Compound & Space group & Method & Result \\
\hline
Mo$_2$W$_5$V$_4$ & C2/m, monoclinic & r²SCAN & theoretical density 13.35 g/cc; E$_{hull}$ (compound itself excluded from the hull) 10 meV atom⁻¹; cohesive energy E$_c$ 6.44 eV atom⁻¹; electronic DOS g(E$_F$) 0.51 per eV per atom \\
a-Mg$_{0.55}$Si$_{0.37}$Ti$_{0.08}$O$_{0.786}$N$_{0.442}$ & - & a learned potential & mass per unit volume 2.927 g/cc; atomic density 84.716 atoms/nm³; average cation CN 4.517 \\
Al$_2$MgSiAs$_4$ & I$\bar{4}$2m, tetragonal & r²SCAN & theoretical density 3.64 g/cc; E$_{hull}$ (compound itself excluded from the hull) 8 meV atom⁻¹; cohesive energy E$_c$ 3.65 eV atom⁻¹ \\
Ta$_6$MnPb$_5$LiS$_{13}$ & R3m, rhombohedral & r²SCAN & theoretical density 7.98 g/cc; E$_{hull}$ (compound itself excluded from the hull) 19 meV atom⁻¹; cohesive energy E$_c$ 5.11 eV atom⁻¹; electronic DOS g(E$_F$) 0.22 per eV per atom \\